Crystal & Symmetry & Case & Theory & Remark & Result & experiment \\
\hline
BaSr5S6 & C2/m & - & r2SCAN+rVV10 & - & elastic tensor component C$_{11}$ 95.4 GPa; elastic tensor component C$_{12}$ 27.1 GPa; elastic tensor component C$_{13}$ 35.8 GPa; elastic tensor component C$_{22}$ 95.3 GPa; elastic tensor component C$_{23}$ 35.7 GPa; elastic tensor component C$_{33}$ 86.5 GPa & - \\
NpAl$_4$ & Imma, no. 74 & - & r²SCAN & - & ρ$_{calc}$ 6.03 g/cm3 & density = 6.037 g/cm³ (X-ray density) \\
Ba$_2$SrTi$_3$O$_9$ & Cmm2, no. 35 & - & r²SCAN & - & refractive index n$_a$ (E ∥ a) 2.385; n$_b$ 2.383; n (E ∥ c) 2.265 & - \\
As2SSe2 & R-3m & - & rVV10 & - & isotropic shear modulus μ (Hill approximation) 26.46 GPa; Hill Young's modulus E$_H$ 65.74 GPa; c$_{11}$ 113.7 GPa; c$_{12}$ 26.17 GPa; c$_{13}$ 23.19 GPa & - \\
BaSrSn4 & P2/m & - & r²SCAN & - & minimum Sn–Sn interatomic distance 2.91 Å; minimum strontium–tin bond distance d$_{min}$ 3.39 Å; minimum barium–tin bond distance d$_{min}$ 3.45 Å & - \\
La$_2$CoIr$_3$P$_4$ & P$\bar{4}$m2, no. 115 & - & r²SCAN & metallic, and in good metals electrons carry most of the heat & Pugh's ratio B/G 2.11; longitudinal acoustic velocity 5.14 km/s; transverse wave speed c$_T$ 2.77 km/s; average sound velocity 3.09 km/s; Debye temperature T$_D$ 359 K; κ$_{min}$ 0.91 W m⁻¹ K⁻¹ & - \\
VRuIr$_2$ & P4/mmm, no. 123 & - & r²SCAN & - & main component V$_{zz}$ of the EFG tensor at V 0.20 ×10²¹ V/m²; V-site field-gradient asymmetry parameter 0.00; magnitude of e²qQ/h at the V site 0.255 MHz; highest nuclear quadrupole resonance frequency of vanadium 0.055 MHz; Ru-site field-gradient asymmetry parameter 0.00 & - \\
Zn2GeSiP4 & I-4 & - & r²SCAN & - & heat of formation -0.35 eV atom⁻¹ & - \\
CaZnTe$_2$ & P$\bar{3}$1m, no. 162 & - & HSE & - & mean atomic volume 28.5 Å³/atom & - \\
Cu4Au3Zn2 & P-1 & - & r²SCAN & - & computed SOC-corrected band gap 0.00 eV & - \\
CdS & R3m, no. 160 & - & r²SCAN & - & computed band gap 1.60 eV & CdS (wurtzite, zincblende): band gap = 2.42 eV (300 K, direct) \\
K$_3$Co$_2$Cl$_2$F$_5$ & Imm2, no. 44 & - & r2SCAN+U & - & critical temperature for antiferromagnetic order 71 K; mean-field estimate of the ordering temperature 138 K; Weiss constant θ -146 K; magnon bandwidth 24 meV; spin-wave velocity along the fastest direction 9.5 km/s & - \\
TeSe2 & R-3m & holes & HSE06 with spin–orbit coupling & - & Seebeck coefficient at room temperature and a carrier concentration of 1e+18 cm⁻³ 567 μV K⁻¹; Seebeck coefficient at room temperature and a carrier concentration of 1e+19 cm⁻³ 392 μV K⁻¹; Seebeck coefficient at room temperature and a carrier concentration of 1e+20 cm⁻³ 231 μV K⁻¹; Seebeck coefficient at room temperature and a carrier concentration of 1e+21 cm⁻³ 110 μV K⁻¹ & - \\
Sr$_3$CaB$_8$O$_{16}$ & Pba2, no. 32 & - & G0W0 with spin-orbit coupling & - & computed band gap 8.35 eV & - \\
RuIrCu & P4/nmm, no. 129 & - & r²SCAN & - & free-carrier plasma frequency 6.10 eV; √⟨v_F²⟩ 4.99 ×10⁵ m/s; ρ$_{0λ}$ product 7.41 ×10⁻¹⁶ Ω m²; lowest free-carrier plasma energy 4.66 eV; highest plasma frequency ω$_p$ in any direction 6.70 eV; best-axis ρλ 6.14 ×10⁻¹⁶ Ω m² & - \\
Hf$_4$CuGe & I422, no. 97 & - & r²SCAN & - & mean atomic volume 18.9 Å³/atom & - \\